Calculated properties

Q: What does r2SCAN give for CaMg2TeO6 [R3] (evaluated at temperature T = 300 K)?
A: The 50% thermal conductivity accumulation frequency is 75 cm^-1 and the 90% thermal conductivity accumulation frequency is 183 cm^-1.

Task: estimate the r²SCAN + spin-orbit coupling result for conduction electrons in BiTiNbO6 [P1].
Answer: Seebeck coefficient α for a doping density of 1e+18/cm³ at 600 K -679 uV/K, Seebeck coefficient α for a doping density of 1e+19/cm³ at 600 K -481 uV/K, Seebeck coefficient α for a doping density of 1e+20/cm³ at 600 K -290 uV/K and Seebeck coefficient α for a doping density of 1e+21/cm³ at 600 K -120 uV/K

Task: estimate the r2SCAN result for Ca2SnO4 [P4_2/ncm].
Answer: D_calc 4.60 g/cm3

Task: estimate the r2SCAN result for Co2Ni3 [I4/mmm].
Answer: site-resolved magnetic moment (Co) 2.01 Bohr magnetons

Task: estimate the r²SCAN+rVV10 result for the SiO2 (100) (rutile type)–Co (0001) interface (remark: this method failed a lab check: a work of adhesion's change between two substrates).
Answer: reversible work per unit area to separate the interface into two free surfaces 0.57 J/m2, work of adhesion (limited to the metal's work of cohesion) 0.57 J/m2 and wetting angle θ 141 °
Experimentally, Co on SiO2 has a work of adhesion of 0.901 J/m² (1803 K, liquid metal, in Ar, sessile drop).

Task: estimate the r2SCAN result for Ag7Sb [Fm-3m].
Answer: C11 108 GPa, C12 84.7 GPa and C44 36.7 GPa

Q: What does DD-r²SCANH give for SiO2 [P6_1]?
A: The energy by which the lowest direct gap exceeds the band gap with the DD-r2SCANH functional is 0.18 eV.

Q: What does r2SCAN give for Y6PdP2Se3 [C2/m]?
A: The unscreened plasma energy of the conduction electrons is 2.61 eV, the minimum Drude plasma frequency over polarization directions is 2.15 eV, the lowest plasmon energy ħω_pl is 16.01 eV, the solar absorptance of an opaque sample is 57 %, the luminous transmittance of a 10 nm thick film is 64 % and the width of the energy range where the principal components of Re ε differ in sign is 0.00 eV.

Task: estimate the PBEsol+SOC result for In3BN4 [P-43m].
Answer: density of states within about 0.2 eV of the Fermi energy 0.045 states/eV per atom

Task: estimate the r2SCAN result for SrLaMgRuO6 [Pc] (evaluated at temperature T = 300 K).
Answer: frequency below which phonons contribute 50% of κ_L in 100 nm grains 62 cm^-1 and frequency below which phonons contribute 90% of κ_L in 100 nm grains 301 cm^-1

Task: estimate the r²SCAN with HSE06 band edges result for a Ba monovacancy (VBa) in double perovskite Ba2CaTeO6 (remark: further charges may be stable).
Answer: unpaired-spin count for q = -1 1 and unpaired-spin count for q = -2 0.00

Task: estimate the SevenNet-0 (machine-learned potential) result for Nb2C [P-3m1] (+2.4% (10-10) biaxial strain).
Answer: strain-induced change in total energy 14.12 meV/atom and mean in-plane stress (negative in compression) 6.553 GPa

Q: What does r²SCAN+U give for Ba7Cr(BO3)6 [P-1]?
A: The occupation n_2p per O atom is 5.1 and the centroid of the occupied O 2p PDOS (E_VBM = 0) is -2.39 eV.

Task: estimate the r2SCAN result for Ni2AgS4 [Fd-3m].
Answer: density of states within about 0.4 eV of the Fermi energy 0.603 states/eV per atom

Q: What does r2SCAN give for CsCl-type TbZn(100) (top layer Zn, then Tb)?
A: The work function is 4.2 eV.

Task: estimate the PBEsol result for CrRh2Pb [I4/mmm].
Answer: cell volume per atom 15 Å^3/atom

Q: What does r2SCAN give for Pt2HfO6 [Pmn21]?
A: The fraction of the positive contribution to thermal expansion canceled by modes with negative Grüneisen parameters at 300 K (r2SCAN) is 14 % and the mean linear thermal expansion coefficient at 300 K within the full quasi-harmonic approximation (r2SCAN) is 3.7 ppm/K.

Q: What does r²SCAN+rVV10 give for YTeF [P4/nmm] (evaluated at temperature T = 300 K)?
A: The a-axis lattice thermal conductivity is 2.5 W/m-K, the κ_lat (b axis) is 2.5 W/m-K and the LTC along the c-axis is 0.98 W/m-K.

Q: What does N12-SX give for CdGa4Sb4Se [R3m] (+1.6% biaxial strain in the (0001) plane)?
A: The calculated E_g is 0.7 eV.

Task: estimate the r2SCAN result for CaLaPd2Pt6B2 [P6/mmm].
Answer: width of the energy range where the principal components of Re ε differ in sign 0.00 eV and interband ε_2 averaged over 800–2500 nm 42

Task: estimate the r²SCAN with HSE06 band edges result for Gd on Zn's site in ZnBeGe2N4 [I-4] (remark: 4f levels left out).
Answer: ε(1+/0) − E_v 3.79 eV and donor ionization energy (1+/0) 0.04 eV

Q: What does r2SCAN give for Sc3FeC4 [Immm]?
A: The real part of the relative permittivity at 633 nm is 4.1 and the imaginary part of the dielectric function at 633 nm is 16.

Task: estimate the r2SCAN result for Li substituting for Ni (site 1 of 2) in Ni3Au [I4/mmm] (6.67% Li) (remark: doubtful: the k-mesh, or the interpolation on it, may be too coarse).
Answer: total magnetization of the cell 8.739 Bohr magnetons

Q: What does r2SCAN give for Cu2MnGeTe2S2 [C2] (evaluated at temperature T = 300 K)?
A: The median MFP of heat-carrying phonons is 110 nm, the median speed of heat-carrying phonons is 2.1 km s⁻¹ and the median lifetime of the phonons responsible for heat conduction is 42 ps.

Q: What does r²SCAN+rVV10 give for KYMgBr6 [P-31c]?
A: The K_0 is 18 GPa.

Q: What does r²SCAN+rVV10 give for NbTe5 [Cmcm]?
A: The density of states at the Fermi level with spin-orbit coupling is 0.42 per eV per atom.

Q: What does HSE06 give for a F–vacancy defect pair (FO–VSi) in Si2N2O [Cmc2_1]?
A: The ε(1-/2-) − E_v is 2.79 eV and the E_c − ε(1-/2-) is 3.81 eV.

Task: estimate the r²SCAN+rVV10 result for a cubic Cu3VS4 (100)/rhombohedral KPrO2 (10-14) stack.
Answer: minimum interfacial distance 1.82 Å

Q: What does HSE06 give for Os replacing Si (OsSi) in amorphous Si36.36O45.45N18.18 (site-to-site average) (remark: this method failed its lab check in oxides; a learned potential made the glass; HSE06 spreads holes too much in silica)?
A: The ε(1+/0) − E_v is 1.52 eV, the donor ionization energy (1+/0) is 3.93 eV, the acceptor ionization energy (0/1-) is 3.06 eV, the E_c − ε(0/1-) is 2.40 eV, the ε(1-/2-) − E_v is 4.35 eV and the E_c − ε(1-/2-) is 1.10 eV.

Q: What does r2SCAN give for AgAsS2 [Cc]?
A: The E_form is -0.1 eV atom⁻¹.

Q: What does r²SCAN+rVV10 give for a random solid solution of Hf0.762Mo0.238S2 [P-3m1]?
A: The E_mix is 35.6 meV/atom, the interaction parameter Ω is 0.589 eV per shared site, the net spin magnetic moment per atom is 0.10 μB per atom, the D_calc is 5.75 g/cm3 and the deviation from Vegard's law, (V − V_Vegard)/V_Vegard is 1.0 %.

Task: estimate the r²SCAN with HSE06 band edges result for Si replacing Al (SiAl) in ScAlN2 [Pmc2_1] (growth conditions giving the lowest defect formation energy).
Answer: ΔE_f(q = +1) with the Fermi energy at the VBM -2.88 eV and ΔE_f(q = -1) with the Fermi energy at the VBM 5.06 eV